DFT results

formula  symmetry  method  result
GeSi5  P3m1  PBEsol  cell volume V 122.6 Å³; number of atoms in the cell 6
InAsAlN3  P21  PBE  cell volume V (12 atoms) 163.8 Å³
NaCl-type MgTe  -  r2SCAN+rVV10  cell volume V (Z = 4) 208.0 Å³; volume per atom 26.00 Å³
Nb2W3Mo4  P-3m1  MACE-MPA-0 (machine-learned potential)  cell volume V (9 atoms) 147.1 Å³; volume per atom 16.34 Å³
Sn2Ge2S2TeSe  Pm  r2SCAN+rVV10  cell volume V 203.8 Å³; number of formula units Z 1
CrNiCl3Br3  R3  rev-vdW-DF2  cell volume V (hexagonal axes, Z = 3) 557.6 Å³
BaPbGe2O6  P4/mmm  r2SCAN+rVV10  cell volume V 115.6 Å³; number of atoms in the cell 10
ZnAsP  P3m1  HSE06  cell volume V 52.61 Å³; number of formula units Z 1
RbSbSe2  C2/c  r2SCAN+rVV10  cell volume V (16 atoms) 566.4 Å³; volume per atom 35.40 Å³
Fe3CoNi4  P4/mmm  SevenNet-l3i5 (machine-learned potential)  cell volume V (Z = 1) 90.10 Å³
KYLuF7  Amm2  PET-MAD-S 1.6+D3(BJ) (machine-learned potential)  cell volume V 325.4 Å³; number of formula units Z 2
CuCoMn4S8  F-43m  r2SCAN  cell volume V 969.9 Å³; number of atoms in the cell 56; volume per atom 17.32 Å³
MgSc5Nb6O24  P-1  r2SCAN  cell volume V (72 atoms) 835.2 Å³
AgC2N3  Pnma  PBEsol  cell volume V 367.6 Å³; number of formula units Z 4
ZrPd3  Pm-3m  r2SCAN  cell volume V (Z = 1) 63.92 Å³
Si3As4  P31c  PBEsol  cell volume V 635.3 Å³; number of formula units Z 4; volume per atom 22.69 Å³
FeAlCrO4  Imma  r2SCAN  cell volume V 279.7 Å³; number of atoms in the cell 28
SrMg2N2  P-3m1  HSE06  cell volume V 71.25 Å³; number of atoms in the cell 5
CuAlS2  C2  PBEsol  cell volume V (16 atoms) 322.6 Å³
Ti3C2Ge  P63/mmc  PBEsol  cell volume V 144.0 Å³; number of atoms in the cell 12
HfZn3  Pm-3m  PBEsol  cell volume V 62.54 Å³; number of formula units Z 1
Ba5Zn2  C2/c  r2SCAN+rVV10  cell volume V (28 atoms) 1289 Å³; volume per atom 46.03 Å³
WSnS4  P-6m2  r2SCAN+rVV10  cell volume V (Z = 1) 120.9 Å³
ZrSi3O8  C2/m  vdW-DF-C09  cell volume V (24 atoms) 217.3 Å³